[AM05] TaMoN2 (P-6m2): unit cell volume (Z = 1) = 40.82 Å³
[OFR2] GaNi3Mn2 (C2/m): conventional cell volume (Z = 2) = 138.6 Å³
[r²SCAN+rVV10] C10H9BrRu (P21/m): unit cell volume (42 atoms) = 425.9 Å³, volume per atom = 10.14 Å³
[PBE+D3(BJ)] AlGaSb2 (P-4m2): unit cell volume = 115.5 Å³, number of formula units Z = 1, volume per atom = 28.87 Å³
[PBE+U] LiPbFeF6 (P-31c): unit-cell volume (Z = 2) = 258.7 Å³, volume per atom = 14.37 Å³
[PET-MAD-S 1.6 (machine-learned potential)] Ga3In2As4Sb (I-4m2): volume of the conventional unit cell = 523.0 Å³, number of formula units Z = 2, volume per atom = 26.15 Å³
[DFT-PBEsol] PdAu8 (I4/mmm): unit cell volume = 300.1 Å³, number of atoms in the cell = 18
[PET-MAD-S 1.6 (machine-learned potential)] Al6N5As (P3m1): unit cell volume (12 atoms) = 146.7 Å³, volume per atom = 12.22 Å³
[DFT-r2SCAN] CoPtO2 delafossite: unit-cell volume (hexagonal axes) = 123.3 Å³, number of atoms in the cell = 12
[DFT-r2SCAN] LaF3 (Pmmn): unit cell volume (Z = 2) = 101.4 Å³
[r²SCAN+rVV10] SnSrBa2Se4 (P2/m): cell volume V = 259.0 Å³, number of atoms in the cell = 8, volume per atom = 32.38 Å³
[PET-MAD-S 1.6+D3(BJ) (machine-learned potential)] wurtzite CdS (P63mc): volume of the unit cell (4 atoms) = 99.88 Å³
[DFT-r2SCAN] wurtzite CdTe (P63mc): cell volume = 141.2 Å³, number of formula units Z = 2
[DFT (LDA)] CuSbTe3 (Cmc21): volume of the unit cell = 600.0 Å³, number of formula units Z = 4
[DFT-r2SCAN] L12 Cu3Pt: volume of the conventional unit cell = 50.00 Å³, number of atoms in the cell = 4
[DFT-r2SCAN] Ir2ZnAl (P42/mmc): cell volume V (Z = 4) = 215.9 Å³, volume per atom = 13.49 Å³
[DFT-r2SCAN] In5Mn2Hf4 (P2/m): unit cell volume = 226.7 Å³, number of formula units Z = 1
[r²SCAN+rVV10] Zr2CdN (Cmcm): volume of the conventional unit cell (16 atoms) = 269.5 Å³, volume per atom = 16.84 Å³
[DFT-PBE] Ga3CoEr8 (P63mc): unit cell volume = 585.4 Å³, number of atoms in the cell = 24, volume per atom = 24.39 Å³
[DFT-PBEsol] ordered InP0.75Sb0.25 (R3m): conventional cell volume (hexagonal axes) = 660.9 Å³, number of atoms in the cell = 24, volume per atom = 27.54 Å³
[DFT-r2SCAN] Mn2Ni3Sb4 (P42/m): unit-cell volume = 351.2 Å³, number of formula units Z = 2
[LDA+U] Na2Ge2O5 (C2/m): unit-cell volume (Z = 2) = 229.3 Å³
[r²SCAN+rVV10] AlBa3O3NHF (Pnma): unit cell volume (40 atoms) = 640.0 Å³, volume per atom = 16.00 Å³
[DFT-r2SCAN] HfO2 (Pbcn): unit cell volume (12 atoms) = 147.0 Å³
[DFT-r2SCAN] Pd4CoRb (Cmmm): cell volume (Z = 2) = 225.0 Å³, volume per atom = 18.75 Å³
[r²SCAN+rVV10] WOsKO6 (Ima2): cell volume V = 533.5 Å³, number of atoms in the cell = 36, volume per atom = 14.82 Å³
[MACE-MPA-0 (machine-learned potential)] ordered Mg0.25Cd0.25Hg0.5S (Cm): unit cell volume = 414.8 Å³, number of atoms in the cell = 16
[DFT-r2SCAN] ZnK2Cs2As2 (R-3m): volume of the unit cell (hexagonal axes) = 863.2 Å³, number of formula units Z = 3, volume per atom = 41.11 Å³
[DFT-r2SCAN] ZnCu3 (P-6m2): unit cell volume (4 atoms) = 47.80 Å³, volume per atom = 11.95 Å³
[PBE+U] Ni3NbLi4O8 (R-3m): cell volume V (hexagonal axes, 48 atoms) = 449.8 Å³
[r²SCAN+rVV10] In4AsP3 (Amm2): volume of the unit cell = 417.9 Å³, number of formula units Z = 2
[DFT-r2SCAN] Cu2GaMnSe4 (I-42m): cell volume V (16 atoms) = 353.6 Å³